When tetragonal Ga₂Fe₂LaB [P4/mmm, no. 123] is calculated with r²SCAN + SOC, the magnetic anisotropy constant is 0.56 MJ/m³ and the magnetic anisotropy energy is 0.16 meV per magnetic atom.

We ran DFT-PBEsol on trigonal LuCaNaF₆ [P3, no. 143] and found that its lowest optical phonon at the zone centre (negative if imaginary) is 72.12 cm⁻¹, its mean electronic relative permittivity is 2.449, its long-wavelength refractive index (mean over directions) is 1.565 and its birefringence (extraordinary less ordinary index) is 0.031.

When trigonal In₂Ca₂SrBa [P-3m1, no. 164] is calculated with DFT-r2SCAN, the field gradient Vzz (Ba) is 1.46 ×10²¹ V/m², the field gradient's asymmetry (Ba) is 0.00, the quadrupole coupling size (Ba) is 8.30 MHz, the highest NQR line (Ba) is 4.15 MHz, the field gradient Vzz (Sr) is 1.62 ×10²¹ V/m² and the field gradient's asymmetry (Sr) is 0.00.

When monoclinic In₂Zn₄Y₃ [C2/m, no. 12] is calculated with DFT-r2SCAN, the field gradient Vzz (In) is 10.1 ×10²¹ V/m², the field gradient's asymmetry (In) is 0.02, the quadrupole coupling size (In) is 189 MHz and the highest NQR line (In) is 31.6 MHz.